Calculated properties

Compound; Space group; Method; Remark; Result
SnSi4; I-4m2; PBEsol; -; "volume of the conventional unit cell 451.5 Å³; number of formula units Z 4"
aluminum bromide; R-3; HSE06+D3; -; "volume of the conventional unit cell (hexagonal axes) 623.8 Å³; number of formula units Z 6; volume per atom 25.99 Å³"
CaZnIn; P-62m; MACE-MPA-0 (machine-learned potential); -; volume of the conventional unit cell (Z = 3) 219.7 Å³
Ba5Sn2O9; C2; r²SCAN; -; "volume of the conventional unit cell (64 atoms) 1097 Å³; volume per atom 17.14 Å³"
In2Ga2AsSb2P; Pm; MS2; -; "volume of the conventional unit cell 220.2 Å³; number of formula units Z 1"
FeSb3; Im-3; PBEsol; -; "volume of the conventional unit cell 740.0 Å³; number of formula units Z 8"
Ag3BiCl7; Cm; r2SCAN+rVV10; -; "volume of the conventional unit cell (22 atoms) 568.5 Å³; volume per atom 25.84 Å³"
Ca2NiRhSn2; Pmc21; r²SCAN; -; volume of the conventional unit cell (12 atoms) 256.1 Å³
Th3IrSe2; C2/m; r²SCAN; -; "volume of the conventional unit cell (24 atoms) 660.2 Å³; volume per atom 27.51 Å³"
SrCuGe3; I4mm; PBEsol; -; "volume of the conventional unit cell 194.9 Å³; number of formula units Z 2"
θ-Al2Cu; I4/mcm; PET-MAD-S 1.6 (machine-learned potential); -; volume of the conventional unit cell (Z = 4) 173.8 Å³
Ca2TiRuO6; Fm-3m; PBE; -; "volume of the conventional unit cell 472.2 Å³; number of formula units Z 4; volume per atom 11.80 Å³"
PbIF; P4/nmm; HSE06; -; "volume of the conventional unit cell 174.9 Å³; number of atoms in the cell 6; volume per atom 29.15 Å³"
Sr2CuAg; P4/mmm; PBEsol; -; volume of the conventional unit cell (Z = 1) 106.8 Å³
Mo6NiZn3N2; P1; r²SCAN; -; "volume of the conventional unit cell (Z = 2) 307.7 Å³; volume per atom 12.82 Å³"
In2Sc3N5; Immm; PBEsol; -; "volume of the conventional unit cell 235.2 Å³; number of formula units Z 2"
La2AlGa; Amm2; r²SCAN; -; "volume of the conventional unit cell 230.8 Å³; number of atoms in the cell 8"
barium aluminate; P6322; r²SCAN; -; "volume of the conventional unit cell 208.6 Å³; number of formula units Z 2"
ZnSiO3; R32; rigid-ion Morse (force field); -; "volume of the conventional unit cell (hexagonal axes) 268.6 Å³; number of atoms in the cell 30; volume per atom 8.954 Å³"
ScSnO2; R-3m; MACE-MPA-0 (machine-learned potential); -; volume of the conventional unit cell (hexagonal axes, Z = 3) 181.2 Å³
Mn4CuSn2Sb2; P-6m2; r²SCAN; -; "volume of the conventional unit cell 356.0 Å³; number of atoms in the cell 18; volume per atom 19.78 Å³"
Hf2TaMo3; Cmm2; r²SCAN; -; volume of the conventional unit cell (Z = 2) 214.1 Å³
Fe2Mn2Ni; I4mm; PBEsol; not the ground state; "volume of the conventional unit cell 109.6 Å³; number of formula units Z 2"
Ca3AuZn2; P4/mmm; r²SCAN; -; "volume of the conventional unit cell 144.2 Å³; number of atoms in the cell 6"
Si4GeC3; P-43m; r²SCAN; -; "volume of the conventional unit cell (8 atoms) 101.2 Å³; volume per atom 12.65 Å³"
Al2CO; P-6m2; PBEsol; -; volume of the conventional unit cell (4 atoms) 41.99 Å³
Mg7Cd3Se2S8; P3m1; r²SCAN; -; volume of the conventional unit cell (20 atoms) 482.6 Å³
KAgC2N2; C2/m; LDA; doubtful: it relaxed to a cell whose proportions differ from the given one's by over 8%; "volume of the conventional unit cell 240.4 Å³; number of atoms in the cell 12; volume per atom 20.03 Å³"
ScVAs2Br2; Pm; PBE+D3(BJ); -; volume of the conventional unit cell (Z = 1) 136.7 Å³
CrB-type YGe; Cmcm; r2SCAN+D3(BJ); -; volume of the conventional unit cell (8 atoms) 179.0 Å³
molybdenum; Im-3m; PBE; -; volume of the conventional unit cell (2 atoms) 31.50 Å³
ordered Ba2Cu2Te0.5S0.5Se2; P-1; HSE06; -; volume of the conventional unit cell (14 atoms) 368.1 Å³